First-principles data

Q: What does mBJ give for Tl2NiCl5 (I4mm)?
A: The hole conductivity effective mass (directional harmonic mean) is 1.299 m0 and the max. atomic spin moment m_s is 1.096 μ_B.

Q: What does the Boltzmann equation for a metal (r2SCAN, scaled by Ziman's formula, with PBEsol's spin-orbit correction) give for trigonal Ge₂Te₃ (No. 164) (spin-orbit: if heavy)?
A: The electrical resistivity due to phonon scattering at 77 K in the Ziman approximation, using r2SCAN with any correction for spin-orbit interaction is 11.04 μΩ·cm.

Task: estimate the PBEsol result for cubic TiNiCuIn (No. 216).
Answer: density of electronic states g(E) within roughly 0.2 eV on either side of the Fermi level 0.511 states/eV per atom and ⟨v_F⟩ 3.174 10⁵ m/s

Task: estimate the r2SCAN result for a (100)-oriented surface of tetragonal MnCo₅Ga₂ (No. 139).
Answer: surface formation energy 1.89 J m⁻²

Task: estimate the r2SCAN result for LiCu2Ge (Fm-3m).
Answer: ε″ (interband, 0.5 eV) 24, ε″ (interband, 0.75 eV) 9.0, ε″ (interband, 1 eV) 2.8, ε″ (interband, 1.25 eV) 1.4, ε″ (interband, 1.5 eV) 0.82 and ε″ (interband, 2 eV) 0.41

Task: estimate the r2SCAN+SOC result for conduction electrons in tetragonal NaMgSb (No. 129).
Answer: S (300 K, doping 1e+18 cm⁻³) -503 μV/K, S (300 K, doping 1e+19 cm⁻³) -307 μV/K, S (300 K, doping 1e+20 cm⁻³) -131 μV/K and S (300 K, doping 1e+21 cm⁻³) -37 μV/K

Task: estimate the r2SCAN+rVV10 result for monoclinic C₁₀H₂F₄ (No. 14).
Answer: distance to the convex hull 579 meV atom⁻¹, energy of cohesion 5.49 eV/atom and calculated density 1.76 g/cm^3

Task: estimate the HSE06+D3(BJ) result for monoclinic AgSe₂O₅ (No. 15) (biaxial ε_∥ = -4.5%, (001) plane).
Answer: computed energy band gap 0.00 eV

Q: What does r2SCAN give for orthorhombic SrMg₂WN₄ (No. 31) (evaluated at temperature T = 300 K)?
A: The median mean free path Λ of thermal energy carriers is 110 nm, the median heat-carrier speed is 3.1 km s⁻¹ and the median lifetime of heat-carrying phonons is 27 ps.

Q: What does r2SCAN+U+rVV10 give for monoclinic MnAl₂I₈ (No. 12)?
A: The E(VB) − E(VB−1) in the spin channel of the valence-band maximum is 0.01 eV.

Q: What does r2SCAN+rVV10 shifted to the HSE06 gap give for monoclinic C₈H₁₀FN₃O₅ (No. 4)?
A: The refractive index for 589 nm light polarised parallel to the b-axis is 1.61, the refractive index at 589 nm in a direction 39° from the a axis is 1.62 and the principal refractive index at 589 nm (axis inclined 48° to c) is 1.78.

Task: estimate the r2SCAN result for post-perovskite NaIrO₃.
Answer: avg. Bader charge (Na) 0.89 e, avg. Bader charge (Ir) 1.99 e and avg. Bader charge (O) -0.96 e

Q: What does r2SCAN give for rhombohedral W₆Mo (No. 148)?
A: The average interband ε₂ between 800 and 2500 nm is 22.

Q: What does r2SCAN+rVV10 give for monoclinic C₄H₈N₂O (No. 14)?
A: The oxygen electric field gradient (V_zz) is -12.1 ×10²¹ V/m², the O-site field-gradient asymmetry parameter is 0.91, the absolute value of the nuclear quadrupole coupling constant of oxygen is 7.52 MHz and the highest O NQR frequency is 2.02 MHz.

Q: What does r2SCAN give for orthorhombic LaMg₅Rh₂ (No. 71)?
A: The mean atomic volume is 21.2 A^3/atom.

Q: What does r2SCAN give for tetragonal NiRh₃Al₄ (No. 123)?
A: The shear modulus G is 99.4 GPa, the Young's modulus is 257 GPa, the ν is 0.29, the calculated density is 7.67 g/cm^3, the bulk modulus is 205 GPa and the A_U is 0.45.

Task: estimate the r2SCAN result for β-Pb₃V₂O₈.
Answer: second-order elastic constant C44 27.4 GPa, second-order elastic constant C55 18.1 GPa, second-order elastic constant C66 24.7 GPa, second-order elastic constant C15 9.3 GPa, second-order elastic constant C25 -2.4 GPa and second-order elastic constant C35 -3.4 GPa

Task: estimate the PBEsol result for tetragonal Mn₂RuSn (No. 119).
Answer: plasma energy (carriers by spin, one) 2.9 eV, states at Fermi level (carriers by spin, one) 0.54 per eV per atom, electron phonon coupling lambda (carriers by spin, one) 0.62, transport electron phonon coupling (carriers by spin, one) 0.63, plasma energy (carriers by spin, other) 1.4 eV and states at Fermi level (carriers by spin, other) 0.10 per eV per atom

Q: What does PBEsol+SOC give for brannerite UTi₂O₆ (remark: doubtful)?
A: The computed energy band gap is 0.00 eV.

Task: estimate the r2SCAN+U+rVV10 result for CsCrI3 (Pbcn).
Answer: modulus of the Cr atomic spin moment with SO coupling 3.73 μ_B

Task: estimate the PBEsol+D3(BJ) result for rhombohedral Na₄HgP₂ (No. 166) (uniaxially strained by +0.75% along [0001]).
Answer: hole conductivity effective mass (directional harmonic mean) 0.732 m0

Task: estimate the r2SCAN result for ZrRh6Ga5 (Cmmm).
Answer: second-order elastic constant C11 294 GPa, second-order elastic constant C12 145 GPa, second-order elastic constant C13 180 GPa, second-order elastic constant C22 300 GPa, second-order elastic constant C23 175 GPa and second-order elastic constant C33 249 GPa

Q: What does r2SCAN give for a dilute Te dopant in hexagonal DyNi₂Ga₃ (No. 191) (remark: it replaces Dy; with a chemical potential of -1.55 eV for the replaced atom)?
A: The heat of solution with respect to the pure elemental solute is 0.51 eV.

Q: What does r2SCAN+U give for rhombohedral VSiO₃ (No. 148) (temperature: 300) (remark: without scattering by spins)?
A: The lattice thermal conductivity along the most conductive direction at 300 K (BTE, r2SCAN+U) is 33.02 W/mK, the directionally averaged isotopically pure lattice thermal conductivity κ_lat at 300 K from the Boltzmann transport equation with r²SCAN+U is 32.53 W/mK, the κ_ph,a (300 K, r2SCAN+U BTE) is 33.02 W/mK, the lattice thermal conductivity along the b axis at 300 K (BTE, r2SCAN+U) is 33.02 W/mK and the c-axis lattice thermal conductivity at 300 K from the Boltzmann transport equation with r2SCAN+U is 31.33 W/mK.

Task: estimate the r2SCAN result for Ag2AlS3 (Imm2).
Answer: R(450 nm) 14 %, R(550 nm) 9 %, R(633 nm) 13 % and R(650 nm) 13 %

Q: What does r2SCAN give for cubic BaY₂O₄ (No. 227)?
A: The ε_s is 14.8.

Q: What does r2SCAN give for δ′-Ti₂N (No. 141) (evaluated at temperature T = 600 K) (remark: metallic, and in good metals electrons carry most of the heat; by r2SCAN, their part is 19 W/(m K) at 300 K; the lattice part leaves out scattering by electrons, so may be too high)?
A: The lattice thermal conductivity along the a axis is 24 W/mK, the lattice thermal conductivity along the b axis is 24 W/mK and the c-axis lattice thermal conductivity is 22 W/mK.

Task: estimate the r2SCAN result for rhombohedral Ba₇Co₂Ta₃Nb₂O₂₁ (No. 166).
Answer: magnetic moment 0.03 μB per atom

Q: What does r2SCAN+rVV10 give for monoclinic Ru₂O₂I₃Br (No. 5)?
A: The ⟨d⟩ from the I site to its 2 NNs is 2.707 Å.

Q: What does r2SCAN give for orthorhombic Ag₃SeF₂ (No. 71)?
A: The avg. Bader charge (Ag) is 0.64 e, the avg. Bader charge (Se) is -0.39 e and the avg. Bader charge (F) is -0.77 e.

Q: What does r2SCAN with HSE06 band edges give for interstitial Fe in rhombohedral YOF (R-3m) (in the growth that favours it most) (remark: further charges may be stable)?
A: The defect formation energy at the valence band maximum (q = +4) is -5.09 eV, the defect formation energy at the valence band maximum (q = +3) is -4.12 eV, the defect formation energy at the valence band maximum (q = +2) is -2.53 eV, the defect formation energy at the valence band maximum (q = +1) is 0.14 eV and the defect formation energy at the valence band maximum (q = 0) is 5.59 eV.

Task: estimate the r2SCAN result for recoil-free γ-ray resonance absorption by antimony-121 in tetragonal CrNi₉Sb₂ (No. 123).
Answer: Sb isomer shift relative to InSb 3.06 mm/s, nuclear quadrupole coupling constant of antimony -0.56 mm/s, antimony electric field gradient (V_zz) 1.28 ×10²¹ V/m² and Sb-site field-gradient asymmetry parameter 0.00